{"compound": "O3-NaScO₂", "method": "G0W0 with the Bethe-Salpeter equation (from r2SCAN)", "energy of the lowest direct exciton by G0W0 and the Bethe-Salpeter equation [eV]": 6.37, "calculated binding energy of the exciton that the optical gap counts [eV]": 1.24}